First-principles data

rhombohedral Sc8AsP3S4 [No. 166] by HISS → DOS within ~0.4 eV of EF 0.286 states/eV per atom
VCrP [P-31m] by optB86b-vdW → DOS within ~0.4 eV of EF 0.587 states/eV per atom
tetragonal Ba3LaAg4 [No. 123] by r2SCAN+rVV10 → DOS within ~0.4 eV of EF 0.807 states/eV per atom
rhombohedral Sr2LaAl9 [No. 166], in the unit cell of Ca2LaAl9 by DFT (LDA) → DOS within ~0.4 eV of EF 0.448 states/eV per atom
orthorhombic Ba2NaO3 [No. 71] by rev-vdW-DF2 → DOS within ~0.4 eV of EF 1.400 states/eV per atom
tetragonal Au4InBiSb2 [No. 139], neutral vacant Sb site, cell size N_atoms = 32 by DFT (r2SCAN) → DOS within ~0.4 eV of EF 0.442 states/eV per atom
cubic Pd13Te3 [No. 227] by r2SCAN-L → DOS within ~0.4 eV of EF 0.625 states/eV per atom
monoclinic Hf4Zr3N8 [No. 12], Mo substitutional on Zr (site 2 of 2), 1/6 substitution by r2SCAN+D3(BJ) → DOS within ~0.4 eV of EF 0.259 states/eV per atom